orthorhombic Fe2Rh3Si in Cmmm was studied in DFT-r2SCAN, where its convex hull distance ΔE_hull equals 35 meV per atom, its E_coh per atom equals 5.51 eV atom⁻¹, its DOS at EF equals 0.48 per eV per atom, its unrenormalized Sommerfeld coefficient γ0 equals 6.78 mJ/(mol K²) and its crystallographic density Dx equals 9.48 g/cc.

Within DFT-r2SCAN, cubic Sc4O3N in Pm-3m is found to have a convex hull distance ΔE_hull of 46 meV per atom, an E_coh per atom of 6.62 eV atom⁻¹, a DOS at EF of 0.33 per eV per atom, an unrenormalized Sommerfeld coefficient γ0 of 6.16 mJ/(mol K²) and a crystallographic density Dx of 4.55 g/cc.

orthorhombic BaMg5Ga2 in Immm was studied in DFT-r2SCAN, where its convex hull distance ΔE_hull equals 0.0 meV per atom, its E_coh per atom equals 2.30 eV atom⁻¹, its DOS at EF equals 0.40 per eV per atom, its unrenormalized Sommerfeld coefficient γ0 equals 7.60 mJ/(mol K²) and its crystallographic density Dx equals 3.30 g/cc.

Within DFT-r2SCAN, CrFeCo2 in Imm2 is found to have a convex hull distance ΔE_hull of 232 meV per atom, an E_coh per atom of 4.28 eV atom⁻¹, a DOS at EF of 0.64 per eV per atom, an unrenormalized Sommerfeld coefficient γ0 of 6.04 mJ/(mol K²) and a crystallographic density Dx of 8.07 g/cc.

triclinic RbAg2TcCl8 in P-1 was studied in r2SCAN+rVV10, where its convex hull distance ΔE_hull equals 51 meV per atom, its E_coh per atom equals 3.12 eV atom⁻¹, its DOS at EF equals 0.11 per eV per atom, its unrenormalized Sommerfeld coefficient γ0 equals 3.1 mJ/(mol K²) and its crystallographic density Dx equals 3.79 g/cc.

rhombohedral AgPdSe2 in R3m was studied in DFT-r2SCAN, where its convex hull distance ΔE_hull equals 98 meV per atom, its E_coh per atom equals 3.18 eV atom⁻¹, its DOS at EF equals 0.64 per eV per atom, its unrenormalized Sommerfeld coefficient γ0 equals 6.00 mJ/(mol K²) and its crystallographic density Dx equals 7.15 g/cc.

ScCu8Au3 in P3m1 was studied in DFT-r2SCAN, where its convex hull distance ΔE_hull equals 80 meV per atom, its E_coh per atom equals 3.94 eV atom⁻¹, its DOS at EF equals 0.34 per eV per atom, its unrenormalized Sommerfeld coefficient γ0 equals 9.5 mJ/(mol K²), its crystallographic density Dx equals 11.64 g/cc and its formation energy with SOC equals -0.159 eV atom⁻¹.

Within DFT-r2SCAN, Mn5S8 in F-43m is found to have a convex hull distance ΔE_hull of 34 meV per atom, an E_coh per atom of 3.91 eV atom⁻¹, a DOS at EF of 0.30 per eV per atom, an unrenormalized Sommerfeld coefficient γ0 of 9.1 mJ/(mol K²) and a crystallographic density Dx of 3.59 g/cc.

Within DFT-r2SCAN, tetragonal GaTi8N4 in I4/m is found to have a convex hull distance ΔE_hull of 49 meV per atom, an E_coh per atom of 5.96 eV atom⁻¹, a DOS at EF of 0.51 per eV per atom, an unrenormalized Sommerfeld coefficient γ0 of 15.6 mJ/(mol K²) and a crystallographic density Dx of 5.20 g/cc.

hexagonal Sc6RuTe2 in P-62m was studied in DFT-r2SCAN, where its convex hull distance ΔE_hull equals 0.0 meV per atom, its E_coh per atom equals 4.68 eV atom⁻¹, its DOS at EF equals 0.96 per eV per atom, its unrenormalized Sommerfeld coefficient γ0 equals 20.43 mJ/(mol K²), its crystallographic density Dx equals 5.23 g/cc and its formation energy with SOC equals -0.787 eV atom⁻¹.

Within DFT-r2SCAN, MgIrCuSn in F-43m is found to have a convex hull distance ΔE_hull of 106 meV per atom, an E_coh per atom of 4.20 eV atom⁻¹, a DOS at EF of 0.38 per eV per atom, an unrenormalized Sommerfeld coefficient γ0 of 3.56 mJ/(mol K²), a crystallographic density Dx of 10.46 g/cc and a formation energy with SOC of -0.183 eV atom⁻¹.

Within DFT-r2SCAN, orthorhombic ScWMo in Imma is found to have a convex hull distance ΔE_hull of 62 meV per atom, an E_coh per atom of 5.82 eV atom⁻¹, a DOS at EF of 1.04 per eV per atom, an unrenormalized Sommerfeld coefficient γ0 of 7.32 mJ/(mol K²), a crystallographic density Dx of 9.85 g/cc and a formation energy with SOC of 0.066 eV atom⁻¹.

hexagonal Ca3Zn4P2 in P-62m was studied in DFT-r2SCAN, where its convex hull distance ΔE_hull equals 73 meV per atom, its E_coh per atom equals 2.83 eV atom⁻¹, its DOS at EF equals 0.15 per eV per atom, its unrenormalized Sommerfeld coefficient γ0 equals 3.24 mJ/(mol K²) and its crystallographic density Dx equals 4.25 g/cc.

Within DFT-r2SCAN, tetragonal GaHfTe in P4/nmm is found to have a convex hull distance ΔE_hull of 120 meV per atom, an E_coh per atom of 4.45 eV atom⁻¹, a DOS at EF of 0.43 per eV per atom, an unrenormalized Sommerfeld coefficient γ0 of 3.00 mJ/(mol K²), a crystallographic density Dx of 9.70 g/cc and a formation energy with SOC of -0.623 eV atom⁻¹.

tetragonal Pr2Pd2In in P4/mbm was studied in DFT-r2SCAN, where its convex hull distance ΔE_hull equals 0.0 meV per atom, its DOS at EF equals 0.58 per eV per atom, its unrenormalized Sommerfeld coefficient γ0 equals 6.85 mJ/(mol K²) and its crystallographic density Dx equals 8.36 g/cc.

Within DFT-r2SCAN, orthorhombic Cu2PdSn in Pmmn is found to have a convex hull distance ΔE_hull of 75 meV per atom, an E_coh per atom of 3.96 eV atom⁻¹, a DOS at EF of 0.35 per eV per atom, an unrenormalized Sommerfeld coefficient γ0 of 3.24 mJ/(mol K²), a crystallographic density Dx of 9.95 g/cc and a formation energy with SOC of -0.173 eV atom⁻¹.

monoclinic Pt2Cm5O12 in C2/m was studied in DFT-r2SCAN, where its convex hull distance ΔE_hull equals 0.0 meV per atom, its E_coh per atom equals 5.99 eV atom⁻¹, its DOS at EF equals 0.46 per eV per atom, its unrenormalized Sommerfeld coefficient γ0 equals 1.31 ×10⁻⁴ k_B/K per atom, its crystallographic density Dx equals 11.21 g/cc and its net magnetisation equals 0.00 μB per formula unit.

tetragonal V2CrPd in P4/mmm was studied in DFT-r2SCAN, where its convex hull distance ΔE_hull equals 76 meV per atom, its E_coh per atom equals 4.31 eV atom⁻¹, its DOS at EF equals 0.93 per eV per atom, its unrenormalized Sommerfeld coefficient γ0 equals 8.80 mJ/(mol K²) and its crystallographic density Dx equals 7.88 g/cc.

MoNi5Pt6 in Immm was studied in DFT-r2SCAN, where its convex hull distance ΔE_hull equals 6 meV per atom, its E_coh per atom equals 5.43 eV atom⁻¹, its DOS at EF equals 0.70 per eV per atom, its unrenormalized Sommerfeld coefficient γ0 equals 19.8 mJ/(mol K²), its crystallographic density Dx equals 16.08 g/cc and its formation energy with SOC equals -0.175 eV atom⁻¹.

orthorhombic RuIr3Si2 in Pmc21 was studied in DFT-r2SCAN, where its convex hull distance ΔE_hull equals 67 meV per atom, its E_coh per atom equals 6.67 eV atom⁻¹, its DOS at EF equals 0.40 per eV per atom, its unrenormalized Sommerfeld coefficient γ0 equals 5.64 mJ/(mol K²), its crystallographic density Dx equals 15.25 g/cc and its formation energy with SOC equals -0.479 eV atom⁻¹.

Within DFT-r2SCAN, orthorhombic YScCo2Al in Imm2 is found to have a convex hull distance ΔE_hull of 60 meV per atom, an E_coh per atom of 4.54 eV atom⁻¹, a DOS at EF of 0.77 per eV per atom, an unrenormalized Sommerfeld coefficient γ0 of 9.15 mJ/(mol K²) and a crystallographic density Dx of 5.32 g/cc.

TiMnCoPt in Pmmm was studied in DFT-r2SCAN, where its convex hull distance ΔE_hull equals 52 meV per atom, its E_coh per atom equals 5.16 eV atom⁻¹, its DOS at EF equals 0.51 per eV per atom, its unrenormalized Sommerfeld coefficient γ0 equals 4.76 mJ/(mol K²), its crystallographic density Dx equals 10.64 g/cc and its formation energy with SOC equals -0.576 eV atom⁻¹.

monoclinic MgAu2Ge in P21/m was studied in DFT-r2SCAN, where its convex hull distance ΔE_hull equals 124 meV per atom, its E_coh per atom equals 3.34 eV atom⁻¹, its DOS at EF equals 0.30 per eV per atom, its unrenormalized Sommerfeld coefficient γ0 equals 2.84 mJ/(mol K²), its crystallographic density Dx equals 11.13 g/cc and its formation energy with SOC equals -0.246 eV atom⁻¹.

Within DFT-r2SCAN, orthorhombic BaSrAg in Pbca is found to have a convex hull distance ΔE_hull of 30 meV per atom, an E_coh per atom of 2.40 eV atom⁻¹, a DOS at EF of 0.84 per eV per atom, an unrenormalized Sommerfeld coefficient γ0 of 5.94 mJ/(mol K²) and a crystallographic density Dx of 4.30 g/cc.

BaZnGa6 in P4/mmm was studied in DFT-r2SCAN, where its convex hull distance ΔE_hull equals 0.0 meV per atom, its E_coh per atom equals 2.90 eV atom⁻¹, its DOS at EF equals 0.25 per eV per atom, its unrenormalized Sommerfeld coefficient γ0 equals 4.80 mJ/(mol K²) and its crystallographic density Dx equals 6.26 g/cc.

orthorhombic BaMnSi in Cmcm was studied in r2SCAN+rVV10, where its convex hull distance ΔE_hull equals 34 meV per atom, its E_coh per atom equals 3.90 eV atom⁻¹, its DOS at EF equals 0.33 per eV per atom, its unrenormalized Sommerfeld coefficient γ0 equals 2.31 mJ/(mol K²) and its crystallographic density Dx equals 4.07 g/cc.

Within DFT-r2SCAN, monoclinic Ca2Ga2Si in C2/m is found to have a convex hull distance ΔE_hull of 53 meV per atom, an E_coh per atom of 3.46 eV atom⁻¹, a DOS at EF of 0.23 per eV per atom, an unrenormalized Sommerfeld coefficient γ0 of 2.70 mJ/(mol K²) and a crystallographic density Dx of 3.54 g/cc.

tetragonal Cs2Ag2Cl5 in P4/mmm was studied in r2SCAN+rVV10, where its convex hull distance ΔE_hull equals 22 meV per atom, its E_coh per atom equals 3.04 eV atom⁻¹, its DOS at EF equals 0.17 per eV per atom, its unrenormalized Sommerfeld coefficient γ0 equals 3.60 mJ/(mol K²) and its crystallographic density Dx equals 4.10 g/cc.

monoclinic Nb2PtSe4S2 in C2/m was studied in r2SCAN+rVV10, where its convex hull distance ΔE_hull equals 30 meV per atom, its E_coh per atom equals 4.94 eV atom⁻¹, its DOS at EF equals 0.16 per eV per atom, its unrenormalized Sommerfeld coefficient γ0 equals 3.42 mJ/(mol K²), its crystallographic density Dx equals 6.54 g/cc and its formation energy with SOC equals -0.863 eV atom⁻¹.

Within r2SCAN+rVV10, tetragonal CaLa2CBi in P4/mmm is found to have a convex hull distance ΔE_hull of 30 meV per atom, an E_coh per atom of 4.83 eV atom⁻¹, a DOS at EF of 0.48 per eV per atom, an unrenormalized Sommerfeld coefficient γ0 of 5.60 mJ/(mol K²), a crystallographic density Dx of 6.57 g/cc and a formation energy with SOC of -0.632 eV atom⁻¹.

Within DFT-r2SCAN, monoclinic Hf8C3N4 in C2/m is found to have a convex hull distance ΔE_hull of 25 meV per atom, an E_coh per atom of 7.70 eV atom⁻¹, a DOS at EF of 0.18 per eV per atom, an unrenormalized Sommerfeld coefficient γ0 of 6.3 mJ/(mol K²), a crystallographic density Dx of 13.2 g/cc and a formation energy with SOC of -1.501 eV atom⁻¹.

Within DFT-r2SCAN, BaCa2Ga2Al3 in P63/mmc is found to have a convex hull distance ΔE_hull of 0.0 meV per atom, an E_coh per atom of 3.31 eV atom⁻¹, a DOS at EF of 0.31 per eV per atom, an unrenormalized Sommerfeld coefficient γ0 of 5.84 mJ/(mol K²) and a crystallographic density Dx of 3.75 g/cc.